Calculated properties

monoclinic Ag3SrGe2 (C2/m) by r²SCAN → unscreened plasma energy of free electrons 3.98 eV, least unscreened plasma energy over polarisations 3.12 eV, lowest plasmon 12.08 eV, plasmonic quality −ε1/ε2 at 633 nm 0.15, sunlight absorbed by an opaque piece 43 %, daylight through a 10 nm film 39 %
hexagonal LuHI2 (P63/mmc), on the lattice of LaHI2 by HSE06+D3(BJ) → calculated smallest direct gap 3.498 eV